When lepidocrocite (FeHO₂) in Cmc2₁, no. 36 (start: r²SCAN) is calculated with spin-polarised G0W0 from r2SCAN (with PBEsol+U's spin-orbit coupling added), the Eg (r²SCAN+G₀W₀+SOC) is 2.43 eV, the CBM exchange splitting Δex (G₀W₀/r²SCAN + SOC) is 0.00 eV and the energy of the lowest unoccupied d level above the conduction band minimum (G0W0 on r2SCAN, with SOC) is 0.00 eV.